We ran r²SCAN on In2Te [P-3m1] and found that its energy of formation is -0.28 eV/atom. In experiments on In2Te (orthorhombic, Pnnm), the formation enthalpy is -79.9 kJ/mol (298 K). We ran r²SCAN+rVV10 on CdCuTl2Cl6 [I4/m] and found that its energy of formation is -1.15 eV/atom. We ran r²SCAN+rVV10 on CdCe2Cs2S6 [C2/m] and found that its energy of formation is -1.67 eV/atom. We ran HSE06 on MoHf3Se5Te3 [P3m1] (remark: doubtful: it includes the strain energy of another functional's geometry) and found that its energy of formation is -1.02 eV/atom. We ran LDA on Pb2RhSc3Y3 [P-62m] (remark: doubtful: it includes the strain energy of another functional's geometry) and found that its energy of formation is -0.60 eV/atom. When AuTi4 [Fmmm] is calculated with PET-OMat-S (machine-learned potential), the energy of formation is -0.20 eV/atom. When MnPt2Ga2 [Pmmn] is calculated with r²SCAN, the energy of formation is -0.63 eV/atom. When AlCr2C MAX phase [P63/mmc] is calculated with r²SCAN, the energy of formation is -0.13 eV/atom. When BeTa3B3 [Cmcm] is calculated with r²SCAN, the energy of formation is -0.75 eV/atom. We ran r²SCAN+rVV10 on C6H5NO5S [P-1] and found that its energy of formation is -0.55 eV/atom. When AgLiSO4 [I-4] is calculated with MACE-MPA-0 (machine-learned potential), the energy of formation is -1.54 eV/atom. We ran PBEsol on PbCo2Nb [Fm-3m] and found that its energy of formation is 0.18 eV/atom. We ran MACE-MPA-0 (machine-learned potential) on Zr3NbCN3 [P4/mmm] and found that its energy of formation is -1.42 eV/atom. When CsRbAg6Te4 [C2/m] is calculated with SCAN+rVV10, the energy of formation is -0.36 eV/atom. When Nb3C2 [R-3c] is calculated with PET-OMAD-S (machine-learned potential), the energy of formation is -0.62 eV/atom. We ran r²SCAN on Nb5Sb [Cmmm] and found that its energy of formation is -0.16 eV/atom. We ran r²SCAN on WCo3N5 [P3m1] and found that its energy of formation is -0.07 eV/atom. We ran AM05 on FeZr2Si2 [C2/m] (remark: doubtful: it includes the strain energy of another functional's geometry) and found that its energy of formation is -0.95 eV/atom. When CaTb2Te4 [P2/m] is calculated with r²SCAN+rVV10, the energy of formation is -1.74 eV/atom. When AlInS3 [P61] is calculated with r²SCAN, the energy of formation is -1.02 eV/atom. We ran HSE06 on PtW [P-1] (remark: doubtful: it includes the strain energy of another functional's geometry) and found that its energy of formation is -0.18 eV/atom. We ran r²SCAN on P8Se3S17 [C2] and found that its energy of formation is -0.15 eV/atom. When Pd6MnMg [I4mm] is calculated with r²SCAN, the energy of formation is -0.41 eV/atom. When WB4 [P63/mmc] is calculated with r²SCAN, corrected for spin-orbit coupling, the energy of formation is -0.23 eV/atom. We ran LDA on Zn5S2SeTe2 [Cm] (remark: doubtful: it includes the strain energy of another functional's geometry) and found that its energy of formation is -0.48 eV/atom. When hexagonal GaInO3 [P63/mmc] is calculated with revTPSS, the energy of formation is -1.76 eV/atom. When Nb2FeCa3O9 [P-3m1] is calculated with PBEsol, the energy of formation is -2.65 eV/atom. When In4PdNi3 [Im-3m] is calculated with r²SCAN, the energy of formation is -0.21 eV/atom. When MnAg3F8 [R-3] is calculated with r²SCAN+U, the energy of formation is -1.85 eV/atom. We ran r²SCAN+rVV10 on Rb3Y3HfSe8 [R-3m] and found that its energy of formation is -1.94 eV/atom. We ran rMS-RPBEl on Al3FeTaZr [R3m] and found that its energy of formation is -0.38 eV/atom. We ran r²SCAN on Sn2Si [P-3] and found that its energy of formation is 0.06 eV/atom.